When MgCdS2 (P3m1) is calculated with hybrid DFT (HSE06), the unit cell volume (4 atoms) is 96.36 Å³ and the volume per atom is 24.09 Å³.
We ran hybrid DFT (HSE06) on VNbSiGe (Pmm2) and found that its unit cell volume (4 atoms) is 59.78 Å³ and its volume per atom is 14.95 Å³.
When HSi$_{2}$O$_{3}$F$_{3}$ (P3) is calculated with DFT (r2SCAN), the cell volume V is 104.8 Å³ and the number of atoms in the cell is 9.
We ran DFT (r2SCAN) on AgTi$_{3}$Se$_{6}$ (P$\bar{3}$1m) and found that its unit cell volume is 224.3 Å³ and its number of atoms in the cell is 10.
We ran DFT (PBEsol) on CuGaCl4 (I-4) and found that its unit cell volume (12 atoms) is 302.1 Å³.
We ran HSEsol on Ag3HgO4P (#3) and found that its volume of the unit cell (Z = 2) is 257.0 Å³ and its volume per atom is 14.28 Å³.
We ran rMS-RPBEl on Fe$_{2}$InB$_{2}$ (Cmmm) (remark: not the ground state) and found that its unit cell volume is 104.2 Å³, its number of formula units Z is 2 and its volume per atom is 10.42 Å³.
When PtPdCo$_{6}$Si$_{4}$ (Pm) is calculated with DFT (r2SCAN), the unit cell volume (Z = 1) is 138.4 Å³ and the volume per atom is 11.54 Å³.
When Ba$_{4}$CuGa$_{4}$ (P4$_{2}$/nmc) is calculated with DFT (r2SCAN), the unit cell volume is 576.7 Å³ and the number of formula units Z is 2.
When CsRb$_{2}$Na$_{3}$Bi$_{2}$ (R$\bar{3}$m) is calculated with hybrid DFT (HSE06), the cell volume V (hexagonal axes) is 1097 Å³, the number of formula units Z is 3 and the volume per atom is 45.70 Å³.
When Y$_{9}$InSi$_{3}$S$_{21}$ (R3) is calculated with DFT (r2SCAN), the unit cell volume (hexagonal axes, Z = 6) is 4333 Å³ and the volume per atom is 21.24 Å³.
We ran hybrid DFT (HSE06) on GdMnCo$_{4}$ (F$\bar{4}$3m) (remark: not the ground state) and found that its cell volume V is 356.1 Å³ and its number of formula units Z is 4.